First-principles data

Mg3Ag2Ga4 (C2/m) by r2SCAN (remark: metallic, and in good metals electrons carry most of the heat) -> bulk over shear modulus 2.81, longitudinal sound speed 4.15 km/s, transverse sound speed 2.04 km/s, mean sound speed 2.29 km/s, Debye temperature 258 K, minimum lattice thermal conductivity 0.66 W/(m K)
ZnNi3O7 (R-3) by r²SCAN+U -> bulk over shear modulus 2.47, longitudinal sound speed 5.96 km/s, transverse sound speed 3.05 km/s, mean sound speed 3.42 km/s, Debye temperature 472 K, minimum lattice thermal conductivity 1.4 W/(m K)
Sr2Ir2Ga2B (C2/m) by r2SCAN (remark: metallic, and in good metals electrons carry most of the heat) -> bulk over shear modulus 1.60, longitudinal sound speed 3.51 km/s, transverse sound speed 2.05 km/s, mean sound speed 2.27 km/s, Debye temperature 245 K, minimum lattice thermal conductivity 0.56 W/(m K)
YFe2C2 (Fddd) by r2SCAN (remark: metallic, and in good metals electrons carry most of the heat) -> bulk over shear modulus 2.95, longitudinal sound speed 7.13 km/s, transverse sound speed 3.44 km/s, mean sound speed 3.87 km/s, Debye temperature 517 K, minimum lattice thermal conductivity 1.6 W/(m K)
NiPt2Cu (R-3m) by r2SCAN (remark: metallic, and in good metals electrons carry most of the heat) -> bulk over shear modulus 2.55, longitudinal sound speed 4.60 km/s, transverse sound speed 2.34 km/s, mean sound speed 2.62 km/s, Debye temperature 327 K, minimum lattice thermal conductivity 0.91 W/(m K)
BiIn3Te6 (P21/m) by r²SCAN+rVV10 -> bulk over shear modulus 2.30, longitudinal sound speed 2.44 km/s, transverse sound speed 1.28 km/s, mean sound speed 1.43 km/s, Debye temperature 133 K, minimum lattice thermal conductivity 0.27 W/(m K)
HfZrSn4 (Amm2) by r2SCAN (remark: metallic, and in good metals electrons carry most of the heat) -> bulk over shear modulus 1.85, longitudinal sound speed 4.17 km/s, transverse sound speed 2.34 km/s, mean sound speed 2.60 km/s, Debye temperature 273 K, minimum lattice thermal conductivity 0.61 W/(m K)
Ti2FeIr (P4/mmm) by r2SCAN (remark: metallic, and in good metals electrons carry most of the heat) -> bulk over shear modulus 2.12, longitudinal sound speed 5.51 km/s, transverse sound speed 2.96 km/s, mean sound speed 3.31 km/s, Debye temperature 406 K, minimum lattice thermal conductivity 1.1 W/(m K)